Computed values

Sc3S4 [No. 139] by r2SCAN → root-mean-square Fermi velocity 6.12 10⁵ m/s, plasma frequency along a 3.85 eV, plasma frequency along b 3.85 eV, plasma frequency along c 3.10 eV
ZrCuSn [No. 62] by r2SCAN → root-mean-square Fermi velocity 4.33 10⁵ m/s, plasma frequency along a 3.98 eV, plasma frequency along b 2.55 eV, plasma frequency along c 2.80 eV
Ni4SnAs3 [No. 44] by r2SCAN → root-mean-square Fermi velocity 6.25 10⁵ m/s, plasma frequency along a 5.69 eV, plasma frequency along b 4.65 eV, plasma frequency along c 5.35 eV